Calculated properties

r2SCAN+SOC gives free carriers (electrons) in AlNaP2O7 (space group P21/c, No. 14) a Seebeck coefficient at 900 K and a carrier concentration of 1e+18 cm⁻³ of -548 uV/K, a Seebeck coefficient at 900 K and a carrier concentration of 1e+19 cm⁻³ of -351 uV/K and a Seebeck coefficient at 900 K and a carrier concentration of 1e+20 cm⁻³ of -167 uV/K.
r²SCAN gives Mg2Pb (space group Fm-3m) a formation enthalpy of -0.17 eV per atom. Experiment gives it a formation enthalpy of -52.72 kJ/mol.